compound  symmetry  theory  result
rhombohedral NaAgYInI6  R3, rhombohedral  r2SCAN  unit cell volume (hexagonal axes, 30 atoms) 1197 Å³
tetragonal La2MnPt3Si4  P-4m2, tetragonal  r2SCAN  unit cell volume 183.4 Å³; number of atoms in the cell 10
monoclinic Y5Ga4  C2/m, monoclinic  r2SCAN+D3(BJ)-ATM  unit cell volume (Z = 2) 440.5 Å³
hexagonal AlNbO3  P-6m2, hexagonal  r2SCAN  unit cell volume 50.95 Å³; number of atoms in the cell 5
rhombohedral Ga3Al2P2Sb3  R3m, rhombohedral  r2SCAN  unit cell volume (hexagonal axes) 759.6 Å³; number of formula units Z 3
SrCdSbH  P3m1  PBEsol  unit cell volume (4 atoms) 92.11 Å³
tetragonal BaSrLa2F10  I4/mmm, tetragonal  SevenNet-l3i5 (machine-learned potential)  unit cell volume 434.0 Å³; number of formula units Z 2
tetragonal AgAl2In3Se8  P-4, tetragonal  r2SCAN  unit cell volume (Z = 1) 382.1 Å³
rhombohedral RbRhS2  R3m, rhombohedral  vdW-DF2  unit cell volume (hexagonal axes, 12 atoms) 282.0 Å³
rhombohedral Ni3ZnGa3  R-3m, rhombohedral  r2SCAN  unit cell volume (hexagonal axes) 275.5 Å³; number of formula units Z 3
monoclinic PaIBr3  C2/m, monoclinic  r2SCAN+rVV10  unit cell volume 766.6 Å³; number of atoms in the cell 20
tetragonal AlInN2  P4/mmm, tetragonal  PBEsol  unit cell volume (4 atoms) 42.90 Å³; volume per atom 10.72 Å³